According to r2SCAN, CoO (space group R-3m, No. 166) (remark: the magnetic order is undecided) has a net moment per formula unit of 1.0 μB.

According to r2SCAN, Mg5Al16O3 (space group I4mm, No. 107) has a magnetic moment of 0.00 μB/formula unit.

According to r2SCAN, MnPdPtIn (space group I-4m2) has a magnetic moment of 0.00 μB per formula unit.

At the r2SCAN+rVV10 level, BaGdAuTe3 (space group Cmcm, No. 63) shows a net moment of 0.00 μB per formula unit.

At the PBEsol+SOC level, MnBr2 (space group C2/m, No. 12) shows a magnetic moment of 0.00 μB/formula unit.

At the HSE06 level, YSbO4 (space group P2/c, No. 13) shows a magnetic moment of 0.00 μB/formula unit.

At the r2SCAN level, YZrPt2 (space group Amm2, No. 38) shows a total magnetic moment of 0.00 μB per formula unit.

According to PBEsol, VHI (space group P63/mmc, No. 194) (remark: another spin order may be lower) has a net magnetic moment per formula unit of 3.0 μB.

According to r2SCAN+rVV10, Ga2WN4 (space group I-4, No. 82) has a net magnetic moment of 0.00 μB/formula unit.

According to r2SCAN, Tl2CdF4 (space group C2/m, No. 12) has a total magnetic moment of 0.00 μB/formula unit.

According to r2SCAN+U, Tl4Cu6O5 (space group P31c) has a total magnetic moment per formula unit of 0.00 μB.

According to r2SCAN, Eu3GaO (space group Imma, No. 74) has a magnetic moment of 0.00 μB/formula unit.

At the r2SCAN+rVV10 level, KAcTe2 (space group Fd-3m) shows a magnetic moment of 0.00 μB per formula unit.

At the r2SCAN level, LaUAs2 (space group P4/mmm, No. 123) (remark: doubtful: the run may have ended in a false, metastable or unconverged electronic or spin state; another spin order may be lower) shows a magnetic moment of 2.78 μB per formula unit.

At the PBEsol level, Li2GeVO5 (space group P4/nmm) shows a net magnetic moment of 0.00 μB/formula unit.

At the r2SCAN level, KAgC2 (space group P4/mmm, No. 123) shows a total magnetic moment of 0.00 μB/formula unit.